Calculated properties

Task: estimate the HSE06 + SOC result for conduction electrons in Cd2OSe in No. 122.
Answer: Seebeck coefficient at 600 K (doping 1e+18 per cm³) -305 μV/K and Seebeck coefficient at 600 K (doping 1e+19 per cm³) -134 μV/K

Task: estimate the HSE06 + SOC result for electrons in hexagonal BiPO4 in P3121.
Answer: Seebeck coefficient at 600 K (doping 1e+18 per cm³) -707 μV/K, Seebeck coefficient at 600 K (doping 1e+19 per cm³) -509 μV/K, Seebeck coefficient at 600 K (doping 1e+20 per cm³) -311 μV/K and Seebeck coefficient at 600 K (doping 1e+21 per cm³) -122 μV/K

Q: What does r2SCAN + SOC give for p-type conduction in YGaI in No. 164 (remark: The undoped crystal's own electrons and holes change the coefficient by 10 μV/K or more up to 10²¹ per cm³ at 300 K, up to 10²¹ at 600 K and up to 10²¹ at 900 K, and the second set's often at heavier doping and lower temperature too. Those values, of which some even have their sign reversed, hang on the overlap, and on giving electrons and holes the same relaxation time. r2SCAN can close a real gap. HSE06 gives these bands no gap)?
A: The Seebeck coefficient at 600 K (doping 1e+18 per cm³) is -66 μV/K, the Seebeck coefficient at 600 K (doping 1e+19 per cm³) is -66 μV/K, the Seebeck coefficient at 600 K (doping 1e+20 per cm³) is -66 μV/K and the Seebeck coefficient at 600 K (doping 1e+21 per cm³) is -9 μV/K.

Q: What does r2SCAN + SOC give for p-type conduction in CdInSbS in No. 160 (remark: The undoped crystal's own electrons and holes change the coefficient by 10 μV/K or more up to 10¹⁹ per cm³ at 300 K, up to 10¹⁹ at 600 K and up to 10²⁰ at 900 K, and the second set's often at heavier doping and lower temperature too. Those values hang on the gap, and on giving electrons and holes the same relaxation time. r2SCAN usually makes a gap too narrow. HSE06 gives these bands a gap of 0.04 eV)?
A: The Seebeck coefficient at 600 K (doping 1e+18 per cm³) is 21 μV/K, the Seebeck coefficient at 600 K (doping 1e+19 per cm³) is 64 μV/K and the Seebeck coefficient at 600 K (doping 1e+20 per cm³) is 102 μV/K.

Task: estimate the HSE06 + SOC result for holes in GeO2 in Ama2 (remark: The holes are so heavy that they may hop rather than move in bands, which the calculation assumes).
Answer: Seebeck coefficient at 600 K (doping 1e+18 per cm³) 881 μV/K, Seebeck coefficient at 600 K (doping 1e+19 per cm³) 682 μV/K, Seebeck coefficient at 600 K (doping 1e+20 per cm³) 484 μV/K and Seebeck coefficient at 600 K (doping 1e+21 per cm³) 289 μV/K

Q: What does r2SCAN + SOC give for p-type conduction in Mg3In2Se6 in No. 146?
A: The Seebeck coefficient at 600 K (doping 1e+18 per cm³) is 654 μV/K, the Seebeck coefficient at 600 K (doping 1e+19 per cm³) is 456 μV/K, the Seebeck coefficient at 600 K (doping 1e+20 per cm³) is 263 μV/K and the Seebeck coefficient at 600 K (doping 1e+21 per cm³) is 95 μV/K.

Q: What does r2SCAN + SOC give for conduction electrons in ZrPtGe in No. 62 (remark: The undoped crystal's own electrons and holes change the coefficient by 10 μV/K or more up to 10²⁰ per cm³ at 300 K, up to 10²⁰ at 600 K and up to 10²¹ at 900 K, and the second set's often at heavier doping and lower temperature too. Those values hang on the overlap, and on giving electrons and holes the same relaxation time. HSE06 gives these bands no gap)?
A: The Seebeck coefficient at 600 K (doping 1e+18 per cm³) is -21 μV/K, the Seebeck coefficient at 600 K (doping 1e+19 per cm³) is -23 μV/K, the Seebeck coefficient at 600 K (doping 1e+20 per cm³) is -37 μV/K and the Seebeck coefficient at 600 K (doping 1e+21 per cm³) is -58 μV/K.

Task: estimate the HSE06 + SOC result for conduction electrons in double perovskite Ba2CaTeO6.
Answer: Seebeck coefficient at 600 K (doping 1e+18 per cm³) -481 μV/K, Seebeck coefficient at 600 K (doping 1e+19 per cm³) -286 μV/K and Seebeck coefficient at 600 K (doping 1e+20 per cm³) -116 μV/K

Task: estimate the r2SCAN + SOC result for p-type conduction in YBiMg2O6 in No. 146 (remark: The holes are so heavy that they may hop rather than move in bands, which the calculation assumes).
Answer: Seebeck coefficient at 600 K (doping 1e+18 per cm³) 882 μV/K, Seebeck coefficient at 600 K (doping 1e+19 per cm³) 683 μV/K, Seebeck coefficient at 600 K (doping 1e+20 per cm³) 485 μV/K and Seebeck coefficient at 600 K (doping 1e+21 per cm³) 286 μV/K

Task: estimate the r2SCAN + SOC result for p-type conduction in C4H6N11NaO2 in No. 15.
Answer: Seebeck coefficient at 600 K (doping 1e+18 per cm³) 701 μV/K, Seebeck coefficient at 600 K (doping 1e+19 per cm³) 503 μV/K, Seebeck coefficient at 600 K (doping 1e+20 per cm³) 306 μV/K and Seebeck coefficient at 600 K (doping 1e+21 per cm³) 112 μV/K

Task: estimate the HSE06 + SOC result for p-type conduction in ZnGa2GeN4 in No. 121.
Answer: Seebeck coefficient at 600 K (doping 1e+18 per cm³) 714 μV/K, Seebeck coefficient at 600 K (doping 1e+19 per cm³) 516 μV/K, Seebeck coefficient at 600 K (doping 1e+20 per cm³) 323 μV/K and Seebeck coefficient at 600 K (doping 1e+21 per cm³) 151 μV/K

Q: What does HSE06 + SOC give for p-type conduction in Ba2AuAs in No. 225?
A: The Seebeck coefficient at 600 K (doping 1e+18 per cm³) is 645 μV/K, the Seebeck coefficient at 600 K (doping 1e+19 per cm³) is 450 μV/K, the Seebeck coefficient at 600 K (doping 1e+20 per cm³) is 261 μV/K and the Seebeck coefficient at 600 K (doping 1e+21 per cm³) is 117 μV/K.

Task: estimate the HSE06 + SOC result for electrons in marcasite-type RuP2 in Pnnm.
Answer: Seebeck coefficient at 600 K (doping 1e+18 per cm³) -596 μV/K, Seebeck coefficient at 600 K (doping 1e+19 per cm³) -399 μV/K, Seebeck coefficient at 600 K (doping 1e+20 per cm³) -209 μV/K and Seebeck coefficient at 600 K (doping 1e+21 per cm³) -70 μV/K

Task: estimate the r2SCAN + SOC result for p-type conduction in BaNb2O4 in No. 57 (remark: The undoped crystal's own electrons and holes change the coefficient by 10 μV/K or more up to 10¹⁸ per cm³ at 900 K, and the second set's often at heavier doping and lower temperature too. Those values hang on the gap, and on giving electrons and holes the same relaxation time. r2SCAN usually makes a gap too narrow).
Answer: Seebeck coefficient at 600 K (doping 1e+18 per cm³) 517 μV/K, Seebeck coefficient at 600 K (doping 1e+19 per cm³) 322 μV/K, Seebeck coefficient at 600 K (doping 1e+20 per cm³) 145 μV/K and Seebeck coefficient at 600 K (doping 1e+21 per cm³) 52 μV/K

Q: What does r2SCAN + SOC give for conduction electrons in PdB2O4 in No. 122 (remark: The undoped crystal's own electrons and holes change the coefficient by 10 μV/K or more up to 10¹⁸ per cm³ at 900 K, and the second set's often at heavier doping and lower temperature too. Those values hang on the gap, and on giving electrons and holes the same relaxation time. r2SCAN usually makes a gap too narrow. HSE06 gives these bands a gap of 2.92 eV)?
A: The Seebeck coefficient at 600 K (doping 1e+18 per cm³) is -640 μV/K, the Seebeck coefficient at 600 K (doping 1e+19 per cm³) is -443 μV/K, the Seebeck coefficient at 600 K (doping 1e+20 per cm³) is -250 μV/K and the Seebeck coefficient at 600 K (doping 1e+21 per cm³) is -86 μV/K.

Task: estimate the r2SCAN + SOC result for holes in La2Ag2O2SeS in P4mm.
Answer: Seebeck coefficient at 600 K (doping 1e+18 per cm³) 618 μV/K, Seebeck coefficient at 600 K (doping 1e+19 per cm³) 421 μV/K, Seebeck coefficient at 600 K (doping 1e+20 per cm³) 238 μV/K and Seebeck coefficient at 600 K (doping 1e+21 per cm³) 95 μV/K